Calculated properties

| Formula | Method | Remark | Result |
|---|---|---|---|
| Fm-3m CaS(100) on P42/m PdS(001) | r2SCAN+rVV10 | - | work of separation 0.785 J/m²; shortest distance across 2.33 Å; interface dipole -1.21 eV |
| Fm-3m BaTe(100) deposited on F-43m AlAs(100) | r2SCAN+rVV10 | - | work of separation 0.620 J/m²; shortest distance across 2.69 Å; interface dipole -1.83 eV |
| Fm-3m Pt(111) deposited on Fddd TiGe₂(111) | r2SCAN+rVV10 | - | work of separation 3.60 J/m²; shortest distance across 2.31 Å; contact potential 1.34 eV |
| P-3m1 SrMg₂Sb₂(0001) deposited on Pm-3m BaSnO₃(110) | r2SCAN+rVV10 | - | work of separation 1.17 J/m²; shortest distance across 1.92 Å; interface dipole -0.518 eV |
| P-4m2 AlInAs₂(001) [zincblende (100)] deposited on F-43m CuI(100), fit 2 | r2SCAN+rVV10 | - | work of separation 1.04 J/m²; shortest distance across 2.33 Å; interface dipole -0.21 eV |
| Im-3m Mo(111) deposited on P6₃/mmc MoSe₂(0001) | r2SCAN+rVV10 | this method failed a lab check: work of separation | work of separation 1.28 J/m² |
| P6₃mc AlN(10-10) deposited on Pnma YAlO₃(110) | r2SCAN+rVV10 | - | work of separation 2.55 J/m²; shortest distance across 1.79 Å; interface dipole 0.376 eV |
| film of CuPd(110) on baddeleyite-structured HfO₂(−111) | r2SCAN+rVV10 | this method failed a lab check: a work of adhesion's change between two substrates | work of separation 1.28 J/m²; work of adhesion (at most twice the metal's surface energy) 1.28 J/m²; contact angle 110 degrees |